compound & symmetry & method & remark & result \\
\hline
SiS$_{2}$ & #72 & PBEsol & - & unit cell volume (Z = 12) 872.4 Å³ \\
K2TiNbO6 & Fm-3m & MS0 & - & unit cell volume (Z = 4) 501.3 Å³ \\
La$_{4}$Ga$_{3}$Sn & #25 & optPBE-vdW & - & unit cell volume 235.7 Å³; number of atoms in the cell 8 \\
ordered AgAl$_{0.5}$In$_{0.5}$Te$_{2}$ & #82 & r2SCAN & - & volume of the conventional unit cell 517.4 Å³; number of atoms in the cell 16 \\
LaYTe3 & P3m1 & MACE-MPA-0 (machine-learned potential) & - & volume of the unit cell 178.4 Å³; number of atoms in the cell 5 \\
MnFe$_{2}$Ni & #139 & MEAM (force field) & - & unit cell volume (8 atoms) 94.50 Å³; volume per atom 11.81 Å³ \\
ordered Mg$_{0.2}$Cd$_{0.8}$O & #82 & r2SCAN & - & cell volume (20 atoms) 305.4 Å³ \\
ordered In$_{0.5}$Ga$_{0.5}$N & #156 & PBE+D4 & - & conventional cell volume (4 atoms) 54.77 Å³; volume per atom 13.69 Å³ \\
SrPd$_{2}$In & #59 & r2SCAN & - & unit-cell volume (Z = 2) 190.5 Å³ \\
chalcopyrite CuGaS$_{2}$ & #122 & optB86b-vdW & - & volume of the conventional unit cell 301.0 Å³; number of atoms in the cell 16 \\
TiSi$_{15}$Se$_{16}$S$_{16}$ & #1 & vdW-DF3-opt2 & - & unit cell volume 1183 Å³; number of formula units Z 1 \\
NaNiPaSe3 & Cmcm & r2SCAN & - & unit cell volume (Z = 4) 556.8 Å³ \\
PbSi$_{3}$C$_{3}$Sn & #156 & r2SCAN+rVV10 & - & conventional cell volume 127.9 Å³; number of formula units Z 1; volume per atom 15.99 Å³ \\
PuZn$_{2}$ & #191 & SevenNet-l3i5 (machine-learned potential) & doubtful: it relaxed to a cell whose proportions differ from the given one's by over 8% & unit cell volume (3 atoms) 57.60 Å³ \\
HfZr3S8 & Pm & rVV10 & - & unit cell volume 279.0 Å³; number of formula units Z 1; volume per atom 23.25 Å³ \\
Na$_{2}$CrS$_{2}$ & #36 & PBE & - & unit cell volume (20 atoms) 432.2 Å³ \\
TiTa$_{3}$CN$_{3}$ & #156 & PBEsol & - & conventional cell volume 83.92 Å³; number of formula units Z 1 \\
ZnS & #156 & Stillinger-Weber (force field) & - & unit cell volume 316.0 Å³; number of atoms in the cell 16 \\
S$_{3}$O$_{4}$F$_{6}$ & #8 & r2SCAN+D4 & - & cell volume (Z = 2) 369.5 Å³ \\
AuCu3-type UIr$_{3}$ & - & r2SCAN & - & volume of the conventional unit cell (4 atoms) 65.40 Å³ \\
CdMnSe2 & Cm & MACE-MPA-0+D3(BJ) (machine-learned potential) & - & cell volume (Z = 2) 215.5 Å³ \\
CsTmZnTe3 & Cmcm & r2SCAN+rVV10 & - & cell volume 837.4 Å³; number of atoms in the cell 24 \\
KIn$_{3}$ & #225 & PBEsol & - & cell volume (Z = 4) 435.8 Å³ \\
InGaO$_{3}$ & #8 & PBEsol & - & cell volume (20 atoms) 239.2 Å³ \\
Cd$_{7}$HgSe$_{6}$Te$_{2}$ & #38 & PBEsol & - & cell volume V 948.0 Å³; number of formula units Z 2 \\
Sn$_{3}$SSe$_{2}$ & #71 & PBE & - & unit cell volume 322.8 Å³; number of formula units Z 2 \\
ZrSnS$_{3}$ & #62 & r2SCAN+rVV10 & - & unit-cell volume 479.6 Å³; number of formula units Z 4; volume per atom 23.98 Å³ \\
Yb$_{3}$Au$_{4}$ & #148 & r2SCAN & - & volume of the conventional unit cell (hexagonal axes, Z = 6) 940.4 Å³; volume per atom 22.39 Å³ \\
TaIr$_{12}$In$_{3}$B$_{2}$ & #115 & r2SCAN & - & unit cell volume (18 atoms) 260.3 Å³ \\
Sn$_{3}$PtS$_{8}$ & #166 & PBEsol & - & conventional cell volume (hexagonal axes, 36 atoms) 811.0 Å³ \\
Zn$_{2}$HgS$_{2}$Te & #119 & Stillinger-Weber (force field) & - & unit cell volume (Z = 2) 293.9 Å³ \\
HfVS2Te2 & P-3m1 & rVV10 & - & conventional cell volume 141.6 Å³; number of atoms in the cell 6 \\